Computed values

Crystal	Symmetry	Functional	ρph(300 K) along the most conductive axis [μΩ-cm]	Resistivity anisotropy ρ_max/ρ_min	ρph(77 K) from Ziman's resistivity formula [μΩ-cm]	Temperature coefficient of the phonon-limited resistivity at 300 K [% per K]	Electron momentum relaxation time at 300 K (Drude model) [fs]	DFT-PBEsol intraband plasma frequency [eV]
tetragonal TcNbZr	I4mm	DFT-PBEsol	7.96	2.13	1.27	0.371	14.8	5.85